First-principles data

- Sr2MnSbO6 (I4/m): r2SCAN+U upper limit of the phonon spectrum 757 1/cm, first moment of the normalized phonon density of states 320 1/cm, Debye characteristic temperature from the first moment of the phonon spectrum 614 K, largest gap in the vibrational density of states (VDOS) 42 1/cm, phonon zero-point energy EZP 59.5 meV/atom, constant-volume specific heat (Cv, 298 K) 0.446 J g⁻¹ K⁻¹
- FeSeS (Pmn21): DFT (r2SCAN) upper limit of the phonon spectrum 434 1/cm, ωLO,max at Γ 434 1/cm, first moment of the normalized phonon density of states 268 1/cm, Debye characteristic temperature from the first moment of the phonon spectrum 514 K, largest gap in the vibrational density of states (VDOS) 6 1/cm, phonon zero-point energy EZP 49.8 meV/atom
- BiAu3O6 (C2/m): DFT (r2SCAN) upper limit of the phonon spectrum 707 1/cm, ωLO,max at Γ 702 1/cm, first moment of the normalized phonon density of states 318 1/cm, Debye characteristic temperature from the first moment of the phonon spectrum 609 K, largest gap in the vibrational density of states (VDOS) 51 1/cm, phonon zero-point energy EZP 59.1 meV/atom
- Cs2HgSe2 (Pbam): r2SCAN+rVV10 upper limit of the phonon spectrum 272 1/cm, ωLO,max at Γ 272 1/cm, first moment of the normalized phonon density of states 82 1/cm, Debye characteristic temperature from the first moment of the phonon spectrum 157 K, largest gap in the vibrational density of states (VDOS) 87 1/cm, phonon zero-point energy EZP 15.2 meV/atom
- V2O5 (Pnma): r2SCAN+rVV10 upper limit of the phonon spectrum 1111 1/cm, ωLO,max at Γ 1111 1/cm, first moment of the normalized phonon density of states 427 1/cm, Debye characteristic temperature from the first moment of the phonon spectrum 820 K, largest gap in the vibrational density of states (VDOS) 159 1/cm, phonon zero-point energy EZP 79.5 meV/atom
- AlAsO4 (I-4): DFT (r2SCAN) upper limit of the phonon spectrum 1036 1/cm, ωLO,max at Γ 1036 1/cm, first moment of the normalized phonon density of states 467 1/cm, Debye characteristic temperature from the first moment of the phonon spectrum 895 K, largest gap in the vibrational density of states (VDOS) 263 1/cm, phonon zero-point energy EZP 86.8 meV/atom
- La5Sn3 (P63/mcm): DFT (r2SCAN) upper limit of the phonon spectrum 139 1/cm, first moment of the normalized phonon density of states 85 1/cm, Debye characteristic temperature from the first moment of the phonon spectrum 164 K, largest gap in the vibrational density of states (VDOS) 11 1/cm, phonon zero-point energy EZP 15.9 meV/atom, constant-volume specific heat (Cv, 298 K) 0.187 J g⁻¹ K⁻¹
- Li2SiF6 (P321): DFT (r2SCAN) upper limit of the phonon spectrum 847 1/cm, ωLO,max at Γ 847 1/cm, first moment of the normalized phonon density of states 381 1/cm, Debye characteristic temperature from the first moment of the phonon spectrum 730 K, largest gap in the vibrational density of states (VDOS) 108 1/cm, phonon zero-point energy EZP 70.8 meV/atom
- CuNb2O6 (C2): DFT (r2SCAN) upper limit of the phonon spectrum 877 1/cm, ωLO,max at Γ 877 1/cm, first moment of the normalized phonon density of states 360 1/cm, Debye characteristic temperature from the first moment of the phonon spectrum 690 K, largest gap in the vibrational density of states (VDOS) 32 1/cm, phonon zero-point energy EZP 66.9 meV/atom
- NiV3O8 (P1): r2SCAN+U upper limit of the phonon spectrum 1042 1/cm, ωLO,max at Γ 1042 1/cm, first moment of the normalized phonon density of states 400 1/cm, Debye characteristic temperature from the first moment of the phonon spectrum 768 K, largest gap in the vibrational density of states (VDOS) 67 1/cm, phonon zero-point energy EZP 74.4 meV/atom
- ZrMn2 (P63/mmc): DFT (r2SCAN) upper limit of the phonon spectrum 309 1/cm, first moment of the normalized phonon density of states 180 1/cm, Debye characteristic temperature from the first moment of the phonon spectrum 344 K, largest gap in the vibrational density of states (VDOS) 0 1/cm, phonon zero-point energy EZP 33.4 meV/atom, constant-volume specific heat (Cv, 298 K) 0.348 J g⁻¹ K⁻¹
- MgSbF5 (P21/c): DFT (r2SCAN) upper limit of the phonon spectrum 607 1/cm, ωLO,max at Γ 607 1/cm, first moment of the normalized phonon density of states 265 1/cm, Debye characteristic temperature from the first moment of the phonon spectrum 509 K, largest gap in the vibrational density of states (VDOS) 0 1/cm, phonon zero-point energy EZP 49.4 meV/atom
- orthorhombic Cu3Ge: DFT (r2SCAN) upper limit of the phonon spectrum 243 1/cm, first moment of the normalized phonon density of states 146 1/cm, Debye characteristic temperature from the first moment of the phonon spectrum 280 K, largest gap in the vibrational density of states (VDOS) 0 1/cm, phonon zero-point energy EZP 27.2 meV/atom, constant-volume specific heat (Cv, 298 K) 0.362 J g⁻¹ K⁻¹
- Cs2PtF6 (P-3m1): DFT (r2SCAN) upper limit of the phonon spectrum 593 1/cm, ωLO,max at Γ 593 1/cm, first moment of the normalized phonon density of states 235 1/cm, Debye characteristic temperature from the first moment of the phonon spectrum 451 K, largest gap in the vibrational density of states (VDOS) 257 1/cm, phonon zero-point energy EZP 43.7 meV/atom
- Gd2NCl3 (Pbcn): DFT (r2SCAN) upper limit of the phonon spectrum 607 1/cm, first moment of the normalized phonon density of states 200 1/cm, Debye characteristic temperature from the first moment of the phonon spectrum 383 K, largest gap in the vibrational density of states (VDOS) 99 1/cm, phonon zero-point energy EZP 37.1 meV/atom, constant-volume specific heat (Cv, 298 K) 0.311 J g⁻¹ K⁻¹
- SrTa2O6 (Pnma): DFT (r2SCAN) upper limit of the phonon spectrum 911 1/cm, first moment of the normalized phonon density of states 355 1/cm, Debye characteristic temperature from the first moment of the phonon spectrum 681 K, largest gap in the vibrational density of states (VDOS) 41 1/cm, phonon zero-point energy EZP 66.0 meV/atom, constant-volume specific heat (Cv, 298 K) 0.316 J g⁻¹ K⁻¹
- SrTiRuO6 (P2): DFT (r2SCAN) (remark: has imaginary modes; may be too low, without LO-TO splitting) upper limit of the phonon spectrum 733 1/cm
- BaCa4Se5 (C2/m): r2SCAN+rVV10 upper limit of the phonon spectrum 254 1/cm, ωLO,max at Γ 254 1/cm, first moment of the normalized phonon density of states 140 1/cm, Debye characteristic temperature from the first moment of the phonon spectrum 269 K, largest gap in the vibrational density of states (VDOS) 0 1/cm, phonon zero-point energy EZP 26.1 meV/atom
- BaNiCr2O8 (R-3): r2SCAN+U upper limit of the phonon spectrum 987 1/cm, ωLO,max at Γ 979 1/cm, first moment of the normalized phonon density of states 397 1/cm, Debye characteristic temperature from the first moment of the phonon spectrum 762 K, largest gap in the vibrational density of states (VDOS) 429 1/cm, phonon zero-point energy EZP 73.9 meV/atom
- CaIr2P2 (P3221): DFT (r2SCAN) upper limit of the phonon spectrum 546 1/cm, first moment of the normalized phonon density of states 234 1/cm, Debye characteristic temperature from the first moment of the phonon spectrum 448 K, largest gap in the vibrational density of states (VDOS) 85 1/cm, phonon zero-point energy EZP 43.4 meV/atom, constant-volume specific heat (Cv, 298 K) 0.225 J g⁻¹ K⁻¹
- Ba5Ru2O9Br2 (P63/mmc): DFT (r2SCAN) upper limit of the phonon spectrum 762 1/cm, first moment of the normalized phonon density of states 253 1/cm, Debye characteristic temperature from the first moment of the phonon spectrum 486 K, largest gap in the vibrational density of states (VDOS) 28 1/cm, phonon zero-point energy EZP 47.1 meV/atom, constant-volume specific heat (Cv, 298 K) 0.320 J g⁻¹ K⁻¹
- Hf2Te (C2/m): DFT (r2SCAN) upper limit of the phonon spectrum 184 1/cm, first moment of the normalized phonon density of states 117 1/cm, Debye characteristic temperature from the first moment of the phonon spectrum 224 K, largest gap in the vibrational density of states (VDOS) 0 1/cm, phonon zero-point energy EZP 21.7 meV/atom, constant-volume specific heat (Cv, 298 K) 0.150 J g⁻¹ K⁻¹
- C4H14Al2N2O10P2 (P21/c): r2SCAN+rVV10 upper limit of the phonon spectrum 3800 1/cm, first moment of the normalized phonon density of states 1076 1/cm, Debye characteristic temperature from the first moment of the phonon spectrum 2064 K, largest gap in the vibrational density of states (VDOS) 1037 1/cm, phonon zero-point energy EZP 200.1 meV/atom, constant-volume specific heat (Cv, 298 K) 0.931 J g⁻¹ K⁻¹
- ZnMnGa4Se8 (P-4): r2SCAN+rVV10 upper limit of the phonon spectrum 273 1/cm, first moment of the normalized phonon density of states 161 1/cm, Debye characteristic temperature from the first moment of the phonon spectrum 308 K, largest gap in the vibrational density of states (VDOS) 6 1/cm, phonon zero-point energy EZP 29.9 meV/atom, constant-volume specific heat (Cv, 298 K) 0.319 J g⁻¹ K⁻¹